AMSET (on r²SCAN's bands) predicts that Cd2(CN2)F2 [P-3m1] (wavelength: 248, thickness: 2000, diameter: 50, bias: 3, gap: HSE06, bands: semilocal) has an electron drift mobility in the photodiode of 23.8 cm²/Vs and a hole drift mobility in the photodiode of 1.5 cm²/Vs.
AMSET (on r²SCAN's bands) predicts that GaInMgSe2Te2 [#160] (wavelength: 430, thickness: 400, diameter: 20, bias: 0.8, gap: G0W0, bands: semilocal) has an electron drift mobility in the photodiode of 135.9 cm²/Vs and a hole drift mobility in the photodiode of 70.6 cm²/Vs.
AMSET (on r²SCAN's bands) gives GePSe [Pnna] an electron drift mobility in the photodiode of 90.1 cm²/Vs and a hole drift mobility in the photodiode of 55.8 cm²/Vs.
AMSET (on r²SCAN's bands) predicts that As4Cd3Ga4HgS4 [#6] (wavelength: 530, thickness: 600, diameter: 10, bias: 0.5, gap: HSE06, bands: semilocal) has an electron drift mobility in the photodiode of 954.0 cm²/Vs and a hole drift mobility in the photodiode of 147.6 cm²/Vs.